DFT results

AgGa0.5In0.5O2 in R-3m, configurationally random alloy by r²SCAN → heat of mixing 21.0 meV/atom, interaction parameter Ω 0.335 eV per shared site, density ρ 7.25 g cm⁻³, relative excess volume V^E/V_Vegard -0.2 %
Bi2Ge0.25Mn0.75Te4 in R-3m, configurationally random alloy by r²SCAN+rVV10 → heat of mixing -0.9 meV/atom, interaction parameter Ω -0.035 eV per shared site, density ρ 7.31 g cm⁻³
YScSi2O7 in C2/m, random alloy by r²SCAN → heat of mixing 8.5 meV/atom, interaction parameter Ω 0.188 eV per shared site, density ρ 3.73 g cm⁻³, relative excess volume V^E/V_Vegard -0.3 %
Ca0.75Y0.25VO3 in Pnma, configurationally random alloy by r²SCAN+U → heat of mixing -7.4 meV/atom, interaction parameter Ω -0.198 eV per shared site, net spin magnetic moment per atom 0.00 Bohr magnetons per atom, density ρ 4.62 g cm⁻³, relative excess volume V^E/V_Vegard -0.3 %
Cu0.75Ag0.25AlS2 in I-42d, configurationally random alloy by r²SCAN → heat of mixing 10.6 meV/atom, interaction parameter Ω 0.226 eV per shared site, density ρ 3.61 g cm⁻³, relative excess volume V^E/V_Vegard -0.1 %
Co0.25Zn0.75PtF6 in R-3, random alloy by r²SCAN+U → heat of mixing 0.1 meV/atom, interaction parameter Ω 0.003 eV per shared site, net spin magnetic moment per atom 0.09 Bohr magnetons per atom, density ρ 6.29 g cm⁻³, relative excess volume V^E/V_Vegard 0.1 %
Cu0.733Pd0.267RhO2 in R-3m, configurationally random alloy by r²SCAN → heat of mixing 17.0 meV/atom, interaction parameter Ω 0.349 eV per shared site, net spin magnetic moment per atom 0.00 Bohr magnetons per atom, density ρ 7.38 g cm⁻³, relative excess volume V^E/V_Vegard 0.1 %